First-principles data

At the hybrid DFT (HSE06) level, cubic Co₄FePt (F-43m, #216) (fixed NbCo₄Pt cell) shows a calculated band gap of 0.00 eV.

At the RPBE level, the (110) face of tetragonal MnSn₂ (I4/mcm, #140) shows an adsorption energy of H by RPBE of -0.20 eV, an adsorption energy of S by RPBE of -1.36 eV and an adsorption energy of H less that of S by RPBE of 1.16 eV.